MnSr2N2 (space group C2/m, #12) by r2SCAN with spin–orbit coupling => Mn orbital moment for magnetization along the b axis -0.016 μB
MnZnO3 (space group C2/m, #12) by r2SCAN with spin–orbit coupling => orbital moment μL of Mn for spins parallel to [1 0 0.13] -0.015 μB
PtFeSrO6 (space group P312, #149) by r2SCAN with spin–orbit coupling => orbital moment μL of Fe for spins parallel to [−0.06 0 1] 0.015 μB, orbital moment μL of Pt for spins parallel to [−0.06 0 1] 0.064 μB, orbital moment μL of O for spins parallel to [−0.06 0 1] 0.007 μB, orbital moment μL of Fe for spins parallel to [1 0 0.05] 0.008 μB, orbital moment μL of Pt for spins parallel to [1 0 0.05] 0.068 μB, orbital moment μL of O for spins parallel to [1 0 0.05] 0.011 μB
HfVAl (space group Imma) by r2SCAN with spin–orbit coupling => V orbital moment for magnetization along the b axis -0.063 μB
V3Mn2O8 (space group C2/m, #12) by r2SCAN with spin–orbit coupling => orbital moment μL of Mn for spins parallel to [0.30 0.20 1] -0.003 μB, orbital moment μL of Mn for spins parallel to [1 0.33 −0.97] -0.002 μB
YFe2Al2C (space group P4/mmm) by r2SCAN with spin–orbit coupling => orbital moment μL of Fe with magnetisation parallel to [1 −1 0] 0.048 μB
VLiCsCl6 (space group P312, #149) by r2SCAN with spin–orbit coupling => m_orb(V) for M ∥ c -0.008 μB, orbital moment μL of V with magnetisation parallel to [1 −1 0] -0.030 μB
MnTeSe4 (space group P2/m) by r2SCAN with spin–orbit coupling => Mn orbital moment for magnetization along the b axis 0.030 μB
SnNi4Zr (space group F-43m, #216) by r2SCAN with spin–orbit coupling => m_orb(Ni) for M ∥ a 0.010 μB
VNi3Pd2 (space group Cmmm) by r2SCAN with spin–orbit coupling => Pd orbital moment for magnetization along the b axis 0.002 μB, m_orb(Pd) for M ∥ c 0.002 μB
Ti3CrAg3S8 (space group R-3m, #166) by r2SCAN with spin–orbit coupling => m_orb(Ti) for M ∥ c -0.008 μB, m_orb(Ti) for M ∥ a -0.010 μB
RuMn2Si (space group F-43m, #216) by r2SCAN with spin–orbit coupling => orbital moment μL of Ru with magnetisation parallel to [1 −1 1] -0.003 μB
Sc2FeRh (space group P4/mmm) by r2SCAN with spin–orbit coupling => m_orb(Sc) for M ∥ c -0.002 μB, m_orb(Rh) for M ∥ c -0.001 μB, m_orb(Sc) for M ∥ a -0.002 μB, m_orb(Rh) for M ∥ a 0.010 μB
TaNi4Pt (space group F-43m) by r2SCAN with spin–orbit coupling => m_orb(Ni) for M ∥ a 0.012 μB, m_orb(Pt) for M ∥ a 0.013 μB
RhFeV4 (space group P4/mmm, #123) by r2SCAN with spin–orbit coupling => m_orb(Rh) for M ∥ a -0.008 μB
Cu2Pt3Pd (space group P-3m1, #164) by r2SCAN with spin–orbit coupling => m_orb(Cu) for M ∥ c 0.000 μB, m_orb(Cu) for M ∥ a -0.003 μB
Rh4NiV4 (space group I4/mmm, #139) by r2SCAN with spin–orbit coupling => m_orb(V) for M ∥ a -0.006 μB, m_orb(Ni) for M ∥ a -0.001 μB
Na6VH8 (space group Fm-3m) by r2SCAN with spin–orbit coupling => m_orb(V) for M ∥ c -0.020 μB, m_orb(V) for M ∥ a -0.020 μB
Rh2NiFe (space group I-4m2, #119) by r2SCAN with spin–orbit coupling => m_orb(Ni) for M ∥ c 0.045 μB
VTaF6 (space group R-3m, #166) by r2SCAN with spin–orbit coupling => m_orb(Ta) for M ∥ c 0.013 μB, m_orb(V) for M ∥ c -0.033 μB, m_orb(Ta) for M ∥ a -0.252 μB, m_orb(V) for M ∥ a -0.032 μB
CdI2-type VI2 by r2SCAN with spin–orbit coupling => m_orb(V) for M ∥ a 0.016 μB
Ru4YCa (space group F-43m, #216) by r2SCAN with spin–orbit coupling => m_orb(Y) for M ∥ a -0.003 μB, m_orb(Ru) for M ∥ a 0.049 μB
FeWNb2 (space group P4/mmm, #123) by r2SCAN with spin–orbit coupling => m_orb(Nb) for M ∥ c -0.008 μB, m_orb(Fe) for M ∥ c 0.075 μB, m_orb(Fe) for M ∥ a 0.073 μB
CrAcSrO4 (space group I4mm, #107) by r2SCAN with spin–orbit coupling => m_orb(Cr) for M ∥ c -0.021 μB, orbital moment μL of Cr with magnetisation parallel to [1 −1 0] -0.026 μB